Task: estimate the PET-MAD-S 1.6 (machine-learned potential) result for tetragonal HgMg₂SeTe₂ [I-4m2, #119].
Answer: conventional cell volume (Z = 2) 380.6 Å³

Q: What does r2SCAN give for rhombohedral CaSr₈Ba₄ [R-3m, #166]?
A: The conventional cell volume (hexagonal axes) is 2229 Å³ and the number of atoms in the cell is 39.

Task: estimate the PBE result for trigonal NbTaN [P3m1, #156].
Answer: unit-cell volume (3 atoms) 41.06 Å³

Q: What does r2SCAN give for tetragonal Mn₄Cs₃F₁₂ [P4/mmm, #123]?
A: The cell volume is 300.2 Å³, the number of formula units Z is 1 and the volume per atom is 15.80 Å³.

Task: estimate the r2SCAN+rVV10 result for tetragonal CdCsAs [P4/nmm, #129].
Answer: volume of the conventional unit cell 185.2 Å³, number of formula units Z 2 and volume per atom 30.86 Å³

Task: estimate the SevenNet-l3i5 (machine-learned potential) result for hexagonal In₃PtIr₂Mg₃ [P-62m, #189].
Answer: cell volume 162.1 Å³, number of atoms in the cell 9 and volume per atom 18.01 Å³

Q: What does r2SCAN give for orthorhombic BeNbB [Pmma, #51]?
A: The unit cell volume is 60.72 Å³ and the number of formula units Z is 2.

Task: estimate the PBEsol result for tetragonal In₄PAsSb₂ [P-42m, #111].
Answer: conventional cell volume 244.4 Å³ and number of formula units Z 1

Task: estimate the CHGNet 0.3.0 (machine-learned potential) result for orthorhombic CrZrCaSrO₆ [Pmmm, #47].
Answer: unit cell volume (10 atoms) 129.3 Å³

Q: What does r2SCAN+D3(BJ) give for VSe2 [P-6m2]?
A: The unit-cell volume is 243.6 Å³, the number of atoms in the cell is 12 and the volume per atom is 20.30 Å³.

Q: What does PBEsol give for trigonal Sm₂CN₂O₂ [P-3m1, #164]?
A: The volume of the unit cell (7 atoms) is 101.4 Å³.

Q: What does PBEsol+D3 give for cubic sodium hydride (NaH) [Fm-3m, #225]?
A: The volume of the conventional unit cell (8 atoms) is 106.1 Å³ and the volume per atom is 13.26 Å³.

Q: What does rev-vdW-DF2 give for rhombohedral PtPdSe₂ [R3m, #160]?
A: The unit cell volume (hexagonal axes) is 236.2 Å³ and the number of formula units Z is 3.

Q: What does r2SCAN give for orthorhombic MoYO₃ [Pnma, #62] (remark: not the ground state)?
A: The unit cell volume is 245.8 Å³ and the number of formula units Z is 4.

Task: estimate the r2SCAN+U result for Ba2MnFeO6 [C2].
Answer: volume of the unit cell (Z = 4) 520.0 Å³

Q: What does r2SCAN give for Sr2Ag2CoO2Se2 [I4/mmm]?
A: The volume of the conventional unit cell (18 atoms) is 327.8 Å³.

Q: What does r2SCAN give for cubic AlIr₂Mg [Fm-3m, #225]?
A: The volume of the conventional unit cell is 222.2 Å³ and the number of formula units Z is 4.

Task: estimate the SOGGA11 result for monoclinic Co₄Nb₃TaP₄ [Pm, #6].
Answer: conventional cell volume 157.6 Å³ and number of atoms in the cell 12

Q: What does r2SCAN give for U2W2C3 [C2/m]?
A: The volume of the unit cell (Z = 2) is 201.0 Å³.

Q: What does PBE give for zinc-blende SiGe [F-43m]?
A: The unit cell volume is 176.7 Å³ and the number of atoms in the cell is 8.

Q: What does r2SCAN+rVV10 give for monoclinic InBi₃Te₆ [C2/m, #12]?
A: The volume of the unit cell is 1366 Å³ and the number of atoms in the cell is 40.

Q: What does PBEsol give for monoclinic CuAgC₂ [C2/m, #12]?
A: The unit cell volume is 90.71 Å³ and the number of formula units Z is 2.

Q: What does LDA give for MnTe [P63/mmc]?
A: The cell volume V is 86.08 Å³ and the number of atoms in the cell is 4.

Task: estimate the r2SCAN result for tetragonal Ni₄CoY₂Ge₃ [P-4m2, #115].
Answer: unit cell volume (Z = 1) 154.7 Å³

Task: estimate the vdW-DF-cx result for orthorhombic AuTa₃ [Cmmm, #65].
Answer: cell volume V (Z = 2) 139.3 Å³

Q: What does r2SCAN+rVV10 give for rhombohedral scandium oxide (Sc₂O₃) [R-3c, #167]?
A: The volume of the unit cell (hexagonal axes) is 347.9 Å³ and the number of formula units Z is 6.

Q: What does r2SCAN give for trigonal Ti₂Pb₂Cs₂O₇ [P-3m1, #164]?
A: The volume of the unit cell (Z = 1) is 277.2 Å³.

Task: estimate the PET-OMAD-S (machine-learned potential) result for Ta3Te [Pm-3n].
Answer: cell volume (8 atoms) 144.3 Å³

Q: What does PET-OMat-S (machine-learned potential) give for trigonal Ir₂Ni [P-3m1, #164]?
A: The volume of the conventional unit cell (Z = 1) is 40.37 Å³.

Q: What does PBE give for orthorhombic GeSiO₄ [C222₁, #20]?
A: The volume of the conventional unit cell (24 atoms) is 367.2 Å³.

Q: What does rigid-ion Morse (force field) give for rhombohedral SnZn₂SiO₆ [R3, #146]?
A: The unit-cell volume (hexagonal axes, 30 atoms) is 295.9 Å³ and the volume per atom is 9.864 Å³.

Q: What does PBEsol give for Co2Ge [Pnma]?
A: The cell volume V is 133.0 Å³ and the number of formula units Z is 4.